Computed values

cubic RbTaI₆ in F4̄3m
functional: r²SCAN + spin-orbit coupling
spin-splitting energy ΔE (VB): 0.00 meV
conduction-band spin splitting: 0.00 meV

TiO in P-62m, gap: HSE06, wavelength: 365, period: 100, width: 30, height: 150
functional: r²SCAN, with independent particles
film RI at 365 nm: 2.08
film extinction coefficient at 365 nm: 2.92

ZrSiO₄, Cu hopping between interstitial positions, zircon-type, +2 charge state, unpaired electrons: 1
functional: RPA+ on r²SCAN's orbitals
remark: this method missed its lab check
migration barrier along [0 0 1]: 0.29 eV

tetragonal PaMnCSb in P4/nmm, temperature: 300
functional: HSE06
4ph share of the total scattering rate of heat-carrying phonons at 300 K (HSE06 phonon BTE): 7.0 %
phonon MFP at 50% of cumulative κ_L at 300 K from the HSE06 Boltzmann transport equation: 18.8 nm

tetragonal Y₂CoNi₃P₄ in P4̄m2
functional: r2SCAN
remark: metallic, and in good metals electrons carry most of the heat
bulk modulus divided by modulus of rigidity: 1.97
longitudinal sound velocity v_L: 6.37 km s⁻¹
transverse sound velocity: 3.51 km s⁻¹
average sound velocity: 3.91 km s⁻¹
Debye temperature: 481 K
κ_min: 1.3 W/(m K)

Ba4Ru3O10 in Cmce
functional: r2SCAN
volumetric mass density: 6.69 g/cm^3
energy relative to competing phases: -13 meV atom⁻¹
atomisation energy per atom: 5.43 eV atom⁻¹

trigonal Pd₂SbTe₃ in P3̄m1
functional: r2SCAN
CIELAB lightness: 87
a* (CIELAB colour): 1
CIELAB b*: -1
CIELAB chroma C*: 1

amorphous Sb5Se61S34
functional: r²SCAN+rVV10
remark: a learned potential made the glass; this method failed its lab check; its conductivities tend to be low
κ_AF(600 K): 0.131 W/(m K)

trigonal TiPd₂O₆ in P3̄1m, in the ZrPd₂O₆ lattice
functional: HSE06
calculated bandgap: 2.07 eV

cubic Pr₃Ni₆Ga₂ in Im3̄m
functional: r2SCAN
occupation n_4p per Ga atom: 2.4
occupied Ga 4p band centre relative to E_F: -2.98 eV

triclinic K₂S₂O₈ in P1̄
functional: r2SCAN
principal EFG component V_zz at the K site: 1.00 ×10²¹ V/m²
EFG asymmetry parameter η at the K site: 0.75
magnitude of e²qQ/h at the K site: 1.46 MHz
highest K NQR frequency: 0.795 MHz
principal EFG component V_zz at the S site: 7.65 ×10²¹ V/m²
EFG asymmetry parameter η at the S site: 0.07

tetragonal Cs₂PdH₄ in P4₂/mnm
functional: r²SCAN and r²SCAN+rVV10
highest polar longitudinal optical phonon frequency: 1564 cm-1

monoclinic In₃WO₆ in P2/m
functional: r2SCAN
V/N: 16.1 Å^3/atom

ZnAl₂S₄(110)/cubic HfO₂(110) interface
functional: r²SCAN+rVV10
W_sep: 1.28 J m-2
smallest cross-interface atomic separation: 1.72 angstrom
interface dipole barrier: 2.17 eV

orthorhombic ZrNiAs in Pnma
functional: r2SCAN
net magnetization: 0.00 μB per atom

Mn2FeAl in Imm2, (100) surface
functional: r2SCAN
E_vac − E_F: 3.98 eV